First-principles data

With DFT-r2SCAN, we obtain for AlCuHf [Imma] a bulk modulus of 136 GPa.